Simulation summary

Q: What does r²SCAN give for rhombohedral Nb6Tc7Al (R-3)?
A: The net moment per formula unit is 0.00 μB.

Task: estimate the r2SCAN+rVV10 result for tetragonal AgCd2AlSe4 (I-42m).
Answer: net moment per formula unit 0.00 μB